DFT results

Formula; Space group; Functional; Result
CoAl; R-3m; PBEsol; "conventional cell volume (hexagonal axes) 72.16 Å³; number of formula units Z 3"
BeCu2SiSe4; Amm2; BEEF-vdW; "conventional cell volume (Z = 2) 331.9 Å³; volume per atom 20.74 Å³"
La2U2O7; Fd-3m; r2SCAN+U; "conventional cell volume 1412 Å³; number of formula units Z 8"
Ti5CuSn3; P6_3/mcm; PBEsol; "conventional cell volume (Z = 2) 311.8 Å³; volume per atom 17.32 Å³"
LaRuGa; Pnma; r2SCAN; "conventional cell volume 246.6 Å³; number of atoms in the cell 12"
VMo3; Fm-3m; r2SCAN+SOC; "conventional cell volume (16 atoms) 239.9 Å³; volume per atom 14.99 Å³"
SnSi3; P3m1; PBEsol; "conventional cell volume (16 atoms) 369.5 Å³; volume per atom 23.09 Å³"
La2LuAlO6; P4/mmm; MACE-MPA-0 (machine-learned potential); "conventional cell volume (Z = 1) 130.5 Å³; volume per atom 13.05 Å³"
CaC2; I4/mmm; r2SCAN; "conventional cell volume 95.50 Å³; number of formula units Z 2; volume per atom 15.92 Å³"
V2Mo6MnFe; R3m; r2SCAN; "conventional cell volume (hexagonal axes) 439.5 Å³; number of atoms in the cell 30; volume per atom 14.65 Å³"
ThCr2Si2-type BaRh2As2; -; PET-MAD-S 1.6 (machine-learned potential); "conventional cell volume (Z = 2) 214.9 Å³; volume per atom 21.49 Å³"
Ca2Au3Si; R-3m; PBEsol; "conventional cell volume (hexagonal axes) 352.6 Å³; number of formula units Z 3"
Y17Zr2N21; I4/mmm; r2SCAN; conventional cell volume (Z = 2) 1123 Å³
BiSbSeTe2; P2_1/m; LDA; "conventional cell volume 304.1 Å³; number of atoms in the cell 10"
AuAsF4; Pmn2_1; PBEsol; "conventional cell volume (12 atoms) 184.9 Å³; volume per atom 15.41 Å³"
SrSnSeO6; P312; PBEsol; conventional cell volume (9 atoms) 122.9 Å³
BaAl2S4; P4/nbm; r2SCAN; "conventional cell volume 360.5 Å³; number of formula units Z 2"
SrPbTeO6; P312; r2SCAN; "conventional cell volume 137.3 Å³; number of formula units Z 1"
Au6BSn2; Fm-3m; BLYP; "conventional cell volume 739.1 Å³; number of formula units Z 4"
KCoMn2O6; Cm; r2SCAN+U; "conventional cell volume (20 atoms) 267.4 Å³; volume per atom 13.37 Å³"
Ni2GaAs; Pmn2_1; LDA; "conventional cell volume 102.3 Å³; number of atoms in the cell 8; volume per atom 12.78 Å³"
Co3Te2Se2; C2/m; r2SCAN+rVV10; conventional cell volume (Z = 2) 253.0 Å³
InAlN2; P3m1; CHGNet 0.3.0 (machine-learned potential); "conventional cell volume 53.07 Å³; number of atoms in the cell 4"
KNa2Sb; Fm-3m; LDA; "conventional cell volume 424.4 Å³; number of atoms in the cell 16; volume per atom 26.53 Å³"